Calculated properties

Formula, Symmetry, Functional, Result
La4Ni3Cu, Pmm2, DFT-r2SCAN, Cu 3d orbital occupancy per atom 9.6; centroid of the occupied Cu 3d PDOS (E_F = 0) -3.39 eV
Hf2MoGa, P4/mmm, DFT-r2SCAN, Ga 4p orbital occupancy per atom 2.4; centroid of the occupied Ga 4p PDOS (E_F = 0) -2.54 eV
CaAg7Al5, Imm2, DFT-r2SCAN, Ag 4d orbital occupancy per atom 9.8; centroid of the occupied Ag 4d PDOS (E_F = 0) -5.51 eV; Al 3p orbital occupancy per atom 2.7; centroid of the occupied Al 3p PDOS (E_F = 0) -3.69 eV
Sn2BrCl3, C2/m, r²SCAN+rVV10, Sn 5s orbital occupancy per atom 1.9; VBM-referenced center of mass of the occupied Sn 5s partial DOS -4.44 eV; Sn 5p orbital occupancy per atom 1.4; Br 4p orbital occupancy per atom 5.3; VBM-referenced center of mass of the occupied Br 4p partial DOS -1.87 eV; Cl 3p orbital occupancy per atom 5.4
KGa(SeO3)2, Pnma, DFT-r2SCAN, K 3p orbital occupancy per atom 6.0; VBM-referenced center of mass of the occupied K 3p partial DOS -11.11 eV; Ga 4s orbital occupancy per atom 0.5; VBM-referenced center of mass of the occupied Ga 4s partial DOS -6.60 eV; Ga 4p orbital occupancy per atom 0.8; VBM-referenced center of mass of the occupied Ga 4p partial DOS -4.70 eV
Mg5ZrRh6, Cmmm, DFT-r2SCAN, Zr 4d orbital occupancy per atom 3.0; centroid of the occupied Zr 4d PDOS (E_F = 0) -2.87 eV; Rh 4d orbital occupancy per atom 8.7; centroid of the occupied Rh 4d PDOS (E_F = 0) -2.06 eV
Ag4Au4Bi, I4/mmm, DFT-r2SCAN, Bi 6p orbital occupancy per atom 3.6; centroid of the occupied Bi 6p PDOS (E_F = 0) -3.69 eV
Sc2TiNi4Ge4, Immm, DFT-r2SCAN, Ge 4s orbital occupancy per atom 1.4; centroid of the occupied Ge 4s PDOS (E_F = 0) -9.29 eV; Ge 4p orbital occupancy per atom 3.3; centroid of the occupied Ge 4p PDOS (E_F = 0) -3.42 eV